DFT results

According to MACE-MPA-0 (machine-learned potential), germanium dioxide in I4₁/amd has an energy relative to the P21/c phase of 61.22 meV/atom.